Crystal & Symmetry & Theory & Result \\
\hline
SrZr4N6 & Cmcm & DFT (r2SCAN) & electron effective mass along a 0.43 m₀; effective electron mass in the b direction 1.4 m₀; m$_{e}$* along c 2.0 m₀ \\
YGaNpO6 & P-31c & DFT (r2SCAN) & m$_{e}$* in the ab plane 9.7 m₀; m$_{e}$* along c 42 m₀ \\
orthorhombic MnSnCl$_{4}$ & Pmn2$_{1}$ & r²SCAN+U+rVV10 & effective electron mass in the b direction 0.47 m₀; m$_{e}$* along c 0.55 m₀; electron effective mass along a 0.64 m₀ \\
trigonal Hg$_{3}$SiO$_{2}$F$_{6}$ & P$\bar{3}$m1 & r²SCAN+rVV10 & m$_{e}$* in the ab plane 0.54 m₀; m$_{e}$* along c 1.1 m₀ \\
BaVS3 & Cc & DFT (r2SCAN) & effective electron mass in the b direction 2.1 m₀; electron effective mass at 22° from the a axis 4.5 m₀; effective mass of electrons at an angle of 22° to the normal of the ab plane 6.1 m₀ \\
rhombohedral CaAl$_{2}$Sb$_{2}$O$_{7}$ & R32 & DFT (r2SCAN) & m$_{e}$* in the ab plane 0.59 m₀ \\
C12H16CaK2N12O16 & C2/m & r²SCAN+rVV10 & effective mass of electrons at an angle of 22° to the normal of the ab plane 1.4 m₀; electron effective mass m$_{e}$* at 8° to [10$\bar{1}$] 11 m₀; effective electron mass in the b direction 30 m₀ \\
triclinic In(NH$_{3}$)$_{3}$Cl$_{3}$ & P$\bar{1}$ & r²SCAN+rVV10 & m$_{e}$* at 7° from the (010) plane normal 0.45 m₀; electron effective mass m$_{e}$* at 3° to [10$\bar{1}$] 0.52 m₀; electron effective mass m$_{e}$* at 29° to [101] 0.60 m₀ \\
monoclinic CsHBrF & Pm & r²SCAN+rVV10 & electron effective mass m$_{e}$* at 21° to [10$\bar{1}$] 0.36 m₀; effective electron mass in the b direction 0.41 m₀; electron effective mass m$_{e}$* at 4° to [101] 0.42 m₀ \\
monoclinic C$_{13}$H$_{11}$CuNO$_{4}$ & Cc & r²SCAN+rVV10 & electron effective mass at 5° from the a axis 25 m₀ \\
Os2OCl8 & C2/m & r²SCAN+rVV10 & effective electron mass in the b direction 2.4 m₀; electron effective mass at 12° from the a axis 9.3 m₀ \\
monoclinic SrTa$_{2}$V$_{2}$O$_{11}$ & Cm & DFT (r2SCAN) & effective electron mass in the b direction 0.85 m₀; electron effective mass at 5° from the a axis 1.4 m₀; effective mass of electrons at an angle of 5° to the normal of the ab plane 3.4 m₀ \\